At the HSE06 + spin-orbit coupling level, CB electrons in AlBaBiS$_{4}$ (P2$_{1}$/m) shows a Seebeck coefficient at 300 K (doping 1e+18 per cm³) of -684 μV/K, a Seebeck coefficient at 300 K (doping 1e+19 per cm³) of -486 μV/K, a Seebeck coefficient at 300 K (doping 1e+20 per cm³) of -291 μV/K and a Seebeck coefficient at 300 K (doping 1e+21 per cm³) of -103 μV/K.
According to r2SCAN + spin-orbit coupling, CB electrons in BiO$_{6}$SbW (C2) has a Seebeck coefficient at 300 K (doping 1e+18 per cm³) of -538 μV/K, a Seebeck coefficient at 300 K (doping 1e+19 per cm³) of -340 μV/K, a Seebeck coefficient at 300 K (doping 1e+20 per cm³) of -146 μV/K and a Seebeck coefficient at 300 K (doping 1e+21 per cm³) of -35 μV/K.